Task: estimate the r2SCAN with HSE06 band edges result for interstitial Mg in Mg2SeS in R-3m (remark: further charges may be stable).
Answer: (2+/+) defect level above the top of the valence band 2.70 eV and (2+/+) defect level below the bottom of the conduction band 0.19 eV

Task: estimate the r²SCAN result for MnIrPdAl in I-4m2.
Answer: main component V_zz of the EFG tensor at Mn -0.75 ×10²¹ V/m², EFG asymmetry parameter η at the Mn site 0.00, size of the Mn NMR quadrupolar coupling C_Q 5.96 MHz, highest ν_NQR(Mn) 1.79 MHz, main component V_zz of the EFG tensor at Pd 4.24 ×10²¹ V/m² and EFG asymmetry parameter η at the Pd site 0.00

Q: What does r2SCAN + spin-orbit coupling give for Cu2HgSnSe3S in Cm (remark: The undoped crystal's own electrons and holes change the coefficient by 10 μV/K or more up to 10¹⁹ per cm³ at 300 K, up to 10²⁰ at 600 K and up to 10²⁰ at 900 K, and the second set's often at heavier doping and lower temperature too. Those values, of which some even have their sign reversed, hang on the gap, and on giving electrons and holes the same relaxation time. r2SCAN can close a real gap. HSE06 gives these bands a gap of 0.40 eV)?
A: The intrinsic σ/τ along the most conductive axis at 300 K is 0.90 ×10¹⁸ per Ω m s, the intrinsic σ/τ along the most conductive axis at 600 K is 2.5 ×10¹⁸ per Ω m s, the intrinsic σ/τ along the most conductive axis at 900 K is 4.9 ×10¹⁸ per Ω m s, the electrical conductivity divided by relaxation time (undoped, second-best conducting axis, 300 K) is 0.69 ×10¹⁸ per Ω m s, the electrical conductivity divided by relaxation time (undoped, second-best conducting axis, 600 K) is 2.1 ×10¹⁸ per Ω m s and the electrical conductivity divided by relaxation time (undoped, second-best conducting axis, 900 K) is 4.5 ×10¹⁸ per Ω m s.

Task: estimate the r2SCAN, against HSE06's band edges result for an iron-for-germanium substitution in Be2GeSiN4 in I-4.
Answer: donor level below the CBM 3.26 eV, acceptor CTL w.r.t. VBM 1.91 eV and depth of the defect's deepest level from the nearer band edge 1.91 eV

Q: What does r²SCAN give for cesium bismuth molybdate in P-3?
A: The mean Bader atomic volume of cesium is 36.8 Å^3, the mean Bader atomic volume of bismuth is 18.0 Å^3, the mean Bader atomic volume of molybdenum is 11.8 Å^3 and the mean Bader atomic volume of oxygen is 19.9 Å^3.

Task: estimate the r²SCAN result for Hf2RhAu in C2/m.
Answer: bulk modulus B_0 163 GPa

Q: What does r2SCAN+rVV10 give for CaZnBr4 in Cmcm?
A: The mean Bader atomic volume of calcium is 13.8 Å^3, the mean Bader atomic volume of zinc is 14.1 Å^3 and the mean Bader atomic volume of bromine is 38.6 Å^3.

Q: What does r²SCAN give for lithium metathiogermanate in Imm2?
A: The ΔH_f is -1.0 eV/atom.

Q: What does r²SCAN give for TiSn9O20 in C2/m?
A: The low-frequency dielectric constant is 15.

Q: What does r²SCAN give for PdGa4Al in I4/mcm?
A: The 4d orbital population per Pd atom (occupied states) is 9.2, the Pd 4d-band center vs. E_F (occupied states) is -4.59 eV, the 4s orbital population per Ga atom (occupied states) is 1.1, the Ga 4s-band center vs. E_F (occupied states) is -6.09 eV, the 4p orbital population per Ga atom (occupied states) is 2.0 and the Ga 4p-band center vs. E_F (occupied states) is -4.00 eV.

Q: What does r2SCAN + spin-orbit coupling give for Ta3B2 in P4/mbm (remark: The undoped crystal's own electrons and holes change the coefficient by 10 μV/K or more up to 10²¹ per cm³ at 300 K, up to 10²¹ at 600 K and up to 10²¹ at 900 K, and the second set's often at heavier doping and lower temperature too. Those values hang on the overlap, and on giving electrons and holes the same relaxation time. r2SCAN can close a real gap)?
A: The Seebeck coefficient at zero doping and 300 K with 1/τ(E) ∝ DOS(E) is -2 μV K⁻¹, the Seebeck coefficient at zero doping and 600 K with 1/τ(E) ∝ DOS(E) is -1 μV K⁻¹ and the Seebeck coefficient at zero doping and 900 K with 1/τ(E) ∝ DOS(E) is -1 μV K⁻¹.

Q: What does r2SCAN+rVV10 shifted to the HSE06 gap give for C5H12N8O8 in I-4?
A: The long-wavelength refractive index is 1.73, the electronic part of the relative permittivity (ε_el) is 2.98, the real part of the complex refractive index at 589 nm is 1.76, the long-wavelength refractive-index anisotropy is 0.277, the birefringence Δn at 589 nm is 0.304 and the Abbe number is 32.

Q: What does r²SCAN give for V3Cr2Ga2 in C2/m?
A: The main component V_zz of the EFG tensor at Cr is -1.81 ×10²¹ V/m², the EFG asymmetry parameter η at the Cr site is 0.46, the size of the Cr NMR quadrupolar coupling C_Q is 6.57 MHz, the highest ν_NQR(Cr) is 3.40 MHz, the main component V_zz of the EFG tensor at Ga is -3.69 ×10²¹ V/m² and the EFG asymmetry parameter η at the Ga site is 0.64.

Task: estimate the r2SCAN+rVV10 result for La2Ge2Te in R-3m.
Answer: plasma frequency ω_p 3.33 eV, square root of the mean-square Fermi velocity 5.36 ×10⁵ m/s, ρ·λ 26.6 ×10⁻¹⁶ Ω m², lowest Drude plasma frequency 1.55 eV, ħω_p (max) 3.93 eV and product of resistivity and electron mean free path along the most favourable axis 19.9 ×10⁻¹⁶ Ω m²

Q: What does r²SCAN give for Sc4Au2In5 in P2/m?
A: The imaginary part of the dielectric constant due to interband transitions at 3 eV is 14 and the imaginary part of the dielectric constant due to interband transitions at 5 eV is 6.9.

Q: What does r²SCAN give for YNi5As2 in Immm?
A: The electronic DOS at the Fermi energy is 0.69 per eV per atom.

Task: estimate the r²SCAN result for SrLaPdGe2 in C2/m.
Answer: electronic DOS at the Fermi energy 0.54 per eV per atom

Task: estimate the r²SCAN result for Zn3BeTe4 in P-43m.
Answer: volume per atom 27 A^3/atom

Q: What does r2SCAN+rVV10 give for Ta3NbMoS10 in R3m?
A: The DOS(E_F) (with SOC) is 0.13 per eV per atom.

Task: estimate the r2SCAN+rVV10 result for I4/m Ti4O5 (101) on a C2/m As2Te3 (100) substrate.
Answer: shortest nearest-neighbour distance across the interface 2.46 Å and interface dipole Δ -1.22 eV

Q: What does HSE06 give for the (121) surface of YCrS3 in Pnma (ending in S (out of 3 S) over 2 S (out of 3 S) and S, from the bulk band edges)?
A: The CBM depth below vacuum is 5.2 eV.

Q: What does r²SCAN give for Ti5Rh4Ir in P4/mmm (remark: metallic, and in good metals electrons carry most of the heat)?
A: The Pugh's ratio B/G is 3.04, the longitudinal sound velocity is 5.55 km s⁻¹, the transverse speed of sound is 2.66 km s⁻¹, the mean sound velocity v_m is 2.99 km s⁻¹, the θ_D is 362 K and the κ_ph,min is 1.0 W m⁻¹ K⁻¹.

Q: What does r2SCAN+D3(BJ) give for Pt4Se3S5 in P3m1?
A: The lowest zone-center optical phonon frequency (negative if imaginary) is 104.3 cm^-1.

Task: estimate the HSE06 result for a complex of a hafnium-for-silicon substitution and a native oxygen interstitial in alpha-quartz silica (remark: Hf_Si–O_i(+1) is lower with its parts further apart).
Answer: net spin moment at charge +1 1 μB